Calculated properties

With LDA, we obtain for tetragonal Ni₃Ta a unit-cell volume of 92.42 Å³, a number of atoms in the cell of 8 and a volume per atom of 11.55 Å³. Calculations on AgAuBr₅ [#12] with PBEsol (remark: doubtful: the cells may differ in a second way, such as a distortion that only some of them made, so their differences needn't come from the stated change) yield a unit-cell volume (Z = 2) of 442.0 Å³ and a volume per atom of 31.57 Å³. Calculations on YAgTe₂ [#160] with r2SCAN+D3(BJ) yield a unit-cell volume (hexagonal axes, Z = 3) of 424.4 Å³ and a volume per atom of 35.36 Å³. Calculations on BaCu9Ga4 [I4/mcm] with r2SCAN yield a unit-cell volume of 826.6 Å³ and a number of atoms in the cell of 56. With r2SCAN+rVV10, we obtain for SiOF6 [Cm] a unit-cell volume (Z = 2) of 220.8 Å³. With PBE, we obtain for MgNiSe2 [Cm] a unit-cell volume (24 atoms) of 540.3 Å³. With PET-OMAD-S (machine-learned potential), we obtain for TiSi3C4 [P3m1] a unit-cell volume (8 atoms) of 87.92 Å³ and a volume per atom of 10.99 Å³. With PBE, we obtain for Zr3Rh3Sn2Si [P-62m] a unit-cell volume (Z = 1) of 164.7 Å³. With PBEsol, we obtain for CoZrGe [#194] a unit-cell volume (Z = 2) of 91.28 Å³. With HSE06, we obtain for Ir₇Rh [#225] a unit-cell volume of 445.4 Å³ and a number of atoms in the cell of 32. With r2SCAN+rVV10, we obtain for AlInRb₂As₄ [#84] a unit-cell volume of 465.3 Å³, a number of atoms in the cell of 16 and a volume per atom of 29.08 Å³. With r2SCAN, we obtain for Nb₈Hg₈O₂₅Se₃ [#81] a unit-cell volume of 625.2 Å³ and a number of atoms in the cell of 44. With PBEsol, we obtain for Ti4NiCu3 [P4mm] a unit-cell volume (8 atoms) of 108.9 Å³. Calculations on Al₂GaBO₆ [#31] with r2SCAN yield a unit-cell volume (20 atoms) of 174.4 Å³ and a volume per atom of 8.720 Å³. With HSE06, we obtain for GaAgZr₂ [#123] a unit-cell volume of 76.74 Å³ and a number of formula units Z of 1. With SevenNet-l3i5 (machine-learned potential), we obtain for ordered Ga₀.₂Sc₀.₈N [#87] a unit-cell volume of 225.5 Å³ and a number of atoms in the cell of 20. Calculations on Cd4OS3 [Pmn21] with r2SCAN yield a unit-cell volume (16 atoms) of 366.2 Å³ and a volume per atom of 22.89 Å³. Calculations on AlGa₂In₃N₆ [#8] with SevenNet-l3i5+D3(BJ) (machine-learned potential) yield a unit-cell volume of 320.2 Å³, a number of atoms in the cell of 24 and a volume per atom of 13.34 Å³. Calculations on Co₃Te₈ [#148] with r2SCAN yield a unit-cell volume (hexagonal axes) of 775.5 Å³, a number of atoms in the cell of 33 and a volume per atom of 23.50 Å³. Calculations on CdS [#187] with LDA yield a unit-cell volume of 39.13 Å³ and a number of atoms in the cell of 2. Calculations on AuGa2 [Fm-3m] with optB88-vdW yield a unit-cell volume (12 atoms) of 240.0 Å³ and a volume per atom of 20.00 Å³. With PBEsol, we obtain for AgPd₂V [#123] a unit-cell volume (4 atoms) of 58.40 Å³. Calculations on WTe₂Cl₄ [#8] with r2SCAN+D4 yield a unit-cell volume (Z = 2) of 415.5 Å³. With MACE-MPA-0 (machine-learned potential), we obtain for CdSnSiO5 [C2/c] a unit-cell volume (32 atoms) of 407.4 Å³. With B3LYP, we obtain for Sn₁₅AcLaBa₁₅O₄₈ [#1] a unit-cell volume of 1189 Å³ and a number of atoms in the cell of 80. With PET-OMat-S (machine-learned potential), we obtain for Bi₄PtPd₃Sc₄ [#215] a unit-cell volume of 277.6 Å³ and a number of formula units Z of 1. Calculations on Al₂ScYN₄ [#119] with HSE06 yield a unit-cell volume (Z = 2) of 174.1 Å³. With r2SCAN+rVV10, we obtain for EuSn2Br6 [R-3m] a unit-cell volume (hexagonal axes, Z = 3) of 925.0 Å³. Calculations on GaS [#8] with PET-MAD-S 1.6+D3(BJ) (machine-learned potential) yield a unit-cell volume (8 atoms) of 170.8 Å³. With r2SCAN, we obtain for Zn2AlGa3O8 [R-3m] a unit-cell volume (hexagonal axes) of 423.8 Å³, a number of formula units Z of 3 and a volume per atom of 10.09 Å³. With EAM (force field), we obtain for W₆TaTi [#47] a unit-cell volume of 129.8 Å³ and a number of atoms in the cell of 8. With PET-MAD-S 1.6 (machine-learned potential), we obtain for TaSi3C2Ge2 [P-4m2] a unit-cell volume of 115.6 Å³ and a number of atoms in the cell of 8.